Computed values

* amorphous Si93Al7 oxynitride with 72% N: r2SCAN+rVV10 (remark: a learned potential made the glass) harmonic vibrational heat capacity per unit mass at 100 K 0.177 J/(g K), harmonic vibrational heat capacity per unit mass at 150 K 0.329 J/(g K), harmonic vibrational heat capacity per unit mass at 200 K 0.470 J/(g K), harmonic vibrational heat capacity per unit mass at 250 K 0.594 J/(g K), harmonic vibrational heat capacity per unit mass at 300 K 0.698 J/(g K), harmonic vibrational heat capacity per unit mass at 400 K 0.856 J/(g K)
* non-crystalline silver-antimony-tellurium-selenium (5 at.% Ag, 25 at.% Sb, 20 at.% Te and 50 at.% Se): r2SCAN+rVV10 (remark: a learned potential made the glass) harmonic vibrational heat capacity per unit mass at 500 K 0.245 J/(g K), harmonic vibrational heat capacity per unit mass at 600 K 0.245 J/(g K)